Simulation summary

Te₄TiZn₂ [I-42m] | PET-OMAD-S (machine-learned potential) | unit-cell volume (14 atoms) 418.2 Å³
GeO₁₆Si₇ [P3₁21] | r²SCAN | unit-cell volume 915.8 Å³ | number of formula units Z 3
F₇NiSbSn [Cmcm] | PBE+U | unit-cell volume 595.2 Å³ | number of atoms in the cell 40
GaIn₃Te₁₀ [Cm] | PET-OMAD-S+D3(BJ) (machine-learned potential) | unit-cell volume 842.9 Å³ | number of atoms in the cell 28 | volume per atom 30.10 Å³
monoclinic CdH₂O₂ | MACE-MPA-0 (machine-learned potential) | unit-cell volume (20 atoms) 209.9 Å³
monoclinic AgCNS | r²SCAN (remark: doubtful: it relaxed to a cell whose proportions differ from the given one's by over 8%) | unit-cell volume (Z = 8) 572.2 Å³
KMn2PS [Cmcm] | r2SCAN+rVV10 | unit-cell volume (20 atoms) 426.0 Å³
Al₄Cl₄SSe₃ [P3m1] | HSE06+D3 | unit-cell volume 311.8 Å³ | number of formula units Z 1
LaRhZnGe2 [I-4m2] | r²SCAN | unit-cell volume (Z = 2) 189.6 Å³
double perovskite Ba₂O₆SbSc | HSE | unit-cell volume 551.4 Å³ | number of formula units Z 4
Al8As3PBi4 [R3m] | PET-MAD-S 1.6 (machine-learned potential) | unit-cell volume (hexagonal axes) 1298 Å³ | number of formula units Z 3
Nb3Se [Pm-3n] | GFN1-xTB (tight binding) | unit-cell volume (Z = 2) 151.8 Å³
ClCs₂F [R-3m] | PBEsol+D3 | unit-cell volume (hexagonal axes, Z = 3) 390.5 Å³ | volume per atom 32.54 Å³
Ag₃F₇Ti [Cm] | GGA-PBEsol | unit-cell volume 315.4 Å³ | number of atoms in the cell 22 | volume per atom 14.34 Å³
BrCl₂GeK [P2₁/m] | r2SCAN+rVV10 | unit-cell volume 287.7 Å³ | number of atoms in the cell 10
corundum vanadium trioxide [R-3c] | GGA-PBEsol | unit-cell volume (hexagonal axes) 280.9 Å³ | number of formula units Z 6